Computed values

Compound, Symmetry, Functional, Result
Tl₂SnGeI₆, P4mm, r²SCAN+rVV10, Ge 4s electron count per atom (filled states) 1.9; occupied Ge 4s band center relative to the valence band maximum -7.69 eV; Ge 4p electron count per atom (filled states) 2.0; I 5p electron count per atom (filled states) 5.2; occupied I 5p band center relative to the valence band maximum -2.90 eV
Sr₂BiV₃O₁₁, P1̄, r²SCAN, αe 8.44; Fröhlich polaron coupling constant for holes 7.90; effective LO phonon energy ħω_LO 47 meV